First-principles data

potassium cobalt rhodium chloride (KCoRhCl6) [C2] was studied in r2SCAN+U+rVV10, where its valence-band hole effective mass at an angle of 9° to a equals 4.4 mₑ, its mh* (∥ b) equals 6.1 mₑ and its hole effective mass at 9 degrees from the direction perpendicular to the ab plane equals 7.5 mₑ. Ba2OS [Pmn21] was studied in r2SCAN+rVV10, where its G equals 24.0 GPa, its modulus of elasticity equals 62.6 GPa, its Poisson ratio (ν) equals 0.30, its density equals 4.97 g/cm³, its B equals 52.5 GPa and its universal anisotropic index equals 0.25. Within r2SCAN+U, RhCr8Sc7Te8O48 [P-1] is found to have a G of 99 GPa and a modulus of elasticity of 252 GPa. Within r2SCAN with HSE06 band edges, a titanium-site vacancy (VTi) in Ti2Tb2O5S2 [I4/mmm] (Δμ at the growth limit of lowest defect ΔHf) is found to have a formation energy with the Fermi level at midgap of 4.22 eV. Within r2SCAN with HSE06 band edges, tantalum on the molybdenum site (TaMo) in copper molybdenum oxide (Cu2MoO4) [Fddd] (Δμ at the growth limit of lowest defect ΔHf) is found to have a formation energy at the VBM for charge state 0 of 2.29 eV and a formation energy at the VBM for charge state -1 of 2.43 eV. Within DFT-r2SCAN, copper iron chromium sulfide (CuFeCr4S8) [F-43m] is found to have an electron band mass of 2.80 mₑ. cesium zinc vanadium sulfide (Cs2ZnVS4) [Fddd] was studied in r2SCAN+rVV10, where its maximum sphere-projected spin moment equals 0.88 Bohr magnetons. Antisite arsenic on the germanium sublattice (AsGe) in chalcopyrite CdGeAs2 [I-42d] (Δμ at the growth limit of lowest defect ΔHf) was studied in r2SCAN+rVV10 with HSE06 band edges, where its formation energy with the Fermi level at midgap equals 0.71 eV. a B2 SmRh(110) contact on trirutile-type Bi2MgO6(110) was studied in r2SCAN+rVV10 with HSE06 band edges (remark: this method failed a lab check: a barrier's change between two metals on one substrate; 4f levels left out), where its Schottky barrier height for electrons equals -1.14 eV and its Schottky barrier height for holes equals 2.21 eV. Within N12, Hg4MgSTe4 [I-4m2] (under biaxial strain of -1.5% in the (001) plane) is found to have a total energy per atom referenced to zero strain of 2.090 meV atom⁻¹ and an average in-plane stress (σxx + σyy)/2 (tensile > 0) of -0.626 GPa. Within DFT-r2SCAN, the Ca-Mg-Al compound CaMgAl [Pmmn] is found to have a spectral position of the reflectivity minimum of 440 nm and a reflectance at the dip of 52 %. Within DFT-r2SCAN, a (0001) slab of Y-Mg-Ag compound YMgAg [P-62m] (top layer Mg3Ag2, then Y3Ag) is found to have a workfunction of 3.64 eV.